Formula	Space group	Method	Result
triclinic SrZnFe(PO4)2	P-1	r2SCAN+U	stiffness coefficient c44 47.5 GPa; stiffness coefficient c55 44.2 GPa; stiffness coefficient c66 49.1 GPa; stiffness coefficient c14 -3.5 GPa; stiffness coefficient c15 -16.8 GPa; stiffness coefficient c16 6.9 GPa
orthorhombic NbIrS4	Pmn2_1	HSE06 + SOC	Seebeck coefficient S (undoped, DOS scattering, 600 K) -339 μV K⁻¹; Seebeck coefficient S (undoped, DOS scattering, 900 K) -326 μV K⁻¹